Calculations on orthorhombic ordered Mg0.25Zn0.75O (space group Pmn21, no. 31) with r2SCAN meta-GGA yield a slope of ω(P) for the highest-energy phonon of 6.0 cm-1/GPa, a mode Grüneisen parameter γ(ω_max) of 1.52, a γ_min for phonon modes with ω ≥ 50 cm-1 of -1.6 and an incompressibility of 143 GPa.
With r2SCAN meta-GGA, we obtain for the (0001) facet of hexagonal YRhIn (space group P-62m, no. 189) (outermost layer Rh2In3, subsurface Y3Rh and, on the other side, outermost layer Y3Rh, subsurface Rh2In3) an averaged surface energy E_surf of 1.37 J/m² and an average isotropic surface stress (positive = tensile) of 0.8 N/m.
With r2SCAN meta-GGA, we obtain for La2Pd3AgSn4 (space group P-4m2) (remark: metallic, and in good metals electrons carry most of the heat) a Pugh ratio (K/G) of 3.32, a longitudinal acoustic velocity of 3.97 km s⁻¹, a transverse wave speed c_T of 1.84 km s⁻¹, a v_m of 2.07 km s⁻¹, a T_Debye of 216 K and a κ_L,min of 0.52 W/(m·K).
Calculations on a film of TeO2(101) on RuAl2(111), coincidence cell 3 with r2SCAN+rVV10 yield a W_sep of 2.75 J/m², a minimum interfacial distance of 1.78 Å and a dipole-induced potential shift at the interface of -0.0226 eV.
With r2SCAN meta-GGA, we obtain for orthorhombic WIr2Pt (space group Ama2, no. 40) a 44 component of the elastic stiffness tensor in Voigt notation of 181 GPa, a 55 component of the elastic stiffness tensor in Voigt notation of 105 GPa and a 66 component of the elastic stiffness tensor in Voigt notation of 136 GPa.
Calculations on ZrVSi2O7 (space group C2) with r2SCAN+U and HSE06 (remark: signs depend on the cell's orientation) yield an e14 of -0.24 C/m2, an e16 of -0.07 C/m2, an e21 of 0.34 C/m2, an e22 of 0.18 C/m2, an e23 of 0.32 C/m2 and an e25 of -0.18 C/m2.
With HSE06+SOC, we obtain for Sr4Bi2O (space group I4mm) a thermoelectric power of the undoped crystal at 600 K with density-of-states scattering of -244 uV/K and a thermoelectric power of the undoped crystal at 900 K with density-of-states scattering of -182 uV/K.
Calculations on monoclinic In2HfS3 (space group P21/m, no. 11) with r2SCAN+rVV10 yield an interband transition threshold of 0.55 eV, a solar absorptance of an opaque sample of 61 %, a daylight transmittance of a 10 nm film of 35 %, a bandwidth of hyperbolic dispersion of 0.00 eV and an average interband ε₂ between 800 and 2500 nm of 2.0.
With optB88-vdW, we obtain for orthorhombic ordered K0.75Na0.25Cl (space group Cmmm, no. 65) a heat of formation of -2.41 eV atom⁻¹.
With r2SCAN meta-GGA, we obtain for tetragonal HfWO4 (space group I-4m2, no. 119) an atomic volume of 13.2 Å³/atom.
With r2SCAN meta-GGA, we obtain for hexagonal PuO(CO3) (space group P63/mmc, no. 194) an energy above the ground-state hull of 42 meV atom⁻¹, an energy of cohesion of 6.13 eV atom⁻¹, a D_calc of 5.95 g/cm³ and a formation energy per atom including spin-orbit coupling of -2.444 eV atom⁻¹.
With r2SCAN meta-GGA, we obtain for monoclinic YbCuGa3 (space group C2/m, no. 12) a 4s orbital population per Ga atom (occupied states) of 1.0, an occupied Ga 4s band centre relative to E_F of -6.60 eV, a 4p orbital population per Ga atom (occupied states) of 2.2 and an occupied Ga 4p band centre relative to E_F of -3.44 eV.
Calculations on V_B in tetragonal Mg2B24C (space group P-4n2, no. 118) (8i site, fractional coordinates 0.08, 0.33, 0.6, growth regime where this defect forms most readily) with r2SCAN with HSE06 band edges yield a defect formation energy E^f for a mid-gap Fermi level of 3.28 eV.
With r2SCAN meta-GGA, we obtain for Ni3ZnSi5 (space group C2/c) a ρλ product along the least favorable axis of 17.8 ×10⁻¹⁶ Ω m².
With r2SCAN+rVV10 and r2SCAN, we obtain for orthorhombic BiCuSe2 (space group Pnma, no. 62) a frequency of the strongest IR mode of 134 cm^-1, an integrated intensity of the strongest infrared absorption band of 338 km/mol, a summed IR intensity ΣI_IR of 750 km/mol and a highest infrared-active longitudinal optical mode frequency of 210 cm^-1.
Calculations on monolayer ZrS3 on Bi(0001) with r2SCAN+rVV10 yield an unrelaxed work of separation W_sep of 0.303 J/m², an equilibrium interlayer distance d_eq of 3.29 Å, a contact work function of 4.067 eV and a change in vacuum level upon adsorption of the 2D material of 0.680 eV.
With r2SCAN meta-GGA, we obtain for orthorhombic Cu6Au5In (space group Cmmm, no. 65) an ε_2^inter(0.5 eV) of 72, an ε_2^inter(0.75 eV) of 28, an ε_2^inter(1 eV) of 11, an ε_2^inter(1.25 eV) of 5.4, an ε_2^inter(1.5 eV) of 3.2 and an ε_2^inter(2 eV) of 4.1.
With HSE06 hybrid DFT, we obtain for monoclinic C16H17NO4SZn (space group P21, no. 4) a theoretical electronic band gap of 3.20 eV.
Calculations on tetragonal Ti4Pd4Au (space group I4/mmm, no. 139) with r2SCAN meta-GGA yield a theoretical electronic band gap E_g with SOC included of 0.00 eV.
With HSE06 hybrid DFT, we obtain for the N_C-Si_C complex in diamond (carbon) (remark: shallow levels aren't counted) a most positive stable charge state of 1 e and a lowest charge at which the defect is stable of -1 e.
With r2SCAN meta-GGA, we obtain for MnPt15Cu4 (space group P4/mmm) a net spin moment of 0.00 Bohr magnetons per atom.
With r2SCAN meta-GGA, we obtain for orthorhombic Rb2AcReN4 (space group Pmn21, no. 31) an electric field gradient V_zz at Rb of 8.30 ×10²¹ V/m², a η_Q(Rb) of 0.94, a magnitude of C_Q(Rb) of 26.8 MHz, a highest ν_NQR(Rb) of 15.3 MHz, an electric field gradient V_zz at Ac of 13.2 ×10²¹ V/m² and a η_Q(Ac) of 0.45.
Calculations on C15 TaCo2 with r2SCAN meta-GGA yield a maximum magnetic moment on an individual atom of 1.52 μ_B, a net magnetization of 0.95 T, an absolute spin polarisation at the Fermi level of 28 % and an energy gain of the FM state over the most stable alternative spin configuration of 35.1 meV per magnetic atom.
Calculations on the (10-1) surface of CrO2F2 (space group P21/c) (ending in O over F) with r2SCAN+rVV10 yield a half the trace of the surface stress tensor (tensile positive) of -0.1 N/m.